Compound	Symmetry	Case	Functional	Remark	Result
amorphous 74SiO₂-15.6Al₂O₃-10.4TiO₂ (mol%)	-	-	r2SCAN+rVV10	a learned potential made the glass	material density 2.41 g/cm3
Pb3ZrTi2O9	Pmm2	Al on Ti's site	the study of a defect (r2SCAN, along one configuration coordinate)	-	FWHM of the defect emission band at 300 K 0.48 eV; HR factor of the defect 15.5
C₂₄H₂₂O₄	P1̄, no. 2	-	r2SCAN+rVV10	-	n(C 2p) per atom summed over filled states 2.8; centre of gravity of the occupied C 2p states with respect to the top of the valence band -4.70 eV; n(H 1s) per atom summed over filled states 0.7; centre of gravity of the occupied H 1s states with respect to the top of the valence band -5.34 eV; n(O 2p) per atom summed over filled states 4.5; centre of gravity of the occupied O 2p states with respect to the top of the valence band -3.72 eV
C₆H₆OS₄	Cc, no. 9	-	r2SCAN+rVV10	-	electron mass parallel to the b-axis 1.6 mₑ; conduction-band effective mass at 6° from the a axis 11 mₑ
F₅MoSr	C2/c, no. 15	-	r2SCAN+U	-	band gap pressure coefficient 23.3 meV/GPa; computed hydrostatic deformation potential of the gap (dE_g/dlnV) -1.54 eV; computed derivative of the smallest direct gap with respect to ln V -1.54 eV; logarithmic volume derivative of the magnetic moment 0.05; bulk modulus (K) 66.0 GPa
Ba4P3	Pbam	-	r2SCAN and r2SCAN+rVV10	-	static dielectric constant 23.2
Pm-3m VRh3(110) on Pm-3m HfRu(110)	-	-	r2SCAN+rVV10	-	interface separation energy 4.89 J/m^2; shortest interatomic distance across the interface 2.58 Å; contact potential V_c -0.16 eV
Cd₃S₄Zn	I4̄2m, no. 121	-	r2SCAN+rVV10	-	computed VBM–CBM gap 1.71 eV